Simulation summary

BaLa2H7 (space group I4/mmm, No. 139) was studied in r²SCAN, where its net magnetic moment equals 0.00 μB per formula unit.

Within r2SCAN+U+rVV10, MnAlReO7 (space group P-3, No. 147) (remark: the magnetic order is undecided) is found to have a magnetic moment of 3.0 μB per formula unit.

Within HSE06, MnCrF5 (space group C2/c) is found to have a total spin moment of 8.00 μB/formula unit.

Within r²SCAN, AcSbP (space group P4/nmm, No. 129) is found to have a total spin moment of 0.00 μB/formula unit.

Within r2SCAN+rVV10, RuCd8In15Ge8As32 (space group I-4, No. 82) is found to have a magnetic moment of 0.00 μB/formula unit.

Within r2SCAN+rVV10, monoclinic Fe3Se4 is found to have a net magnetic moment of 0.00 μB/formula unit.

Within r²SCAN, monoclinic RuP4 is found to have a net magnetic moment per formula unit of 0.00 μB.

Within r²SCAN, BaHf(BO3)2 (space group R-3) is found to have a net magnetic moment of 0.00 μB/formula unit.

YPtGe (space group P-6m2, No. 187) was studied in r²SCAN, where its total magnetic moment per formula unit equals 0.00 μB.

RbAgZn2Se3 (space group P42/mmc, No. 131) was studied in r²SCAN, where its magnetic moment per formula unit equals 0.00 μB.

Within PBE, Ag2MoO4 (space group Fd-3m, No. 227) is found to have a magnetic moment per formula unit of 0.00 μB.

α-VIr was studied in AM05, where its total magnetic moment per formula unit equals 0.00 μB.